Simulation summary

DFT (r2SCAN) predicts that γ-Sn3N4 has a cell volume (Z = 8) of 740.2 Å³ and a volume per atom of 13.22 Å³.

DFT (r2SCAN) gives V7Co6 (R-3m, no. 166) a unit-cell volume (hexagonal axes, Z = 3) of 457.5 Å³.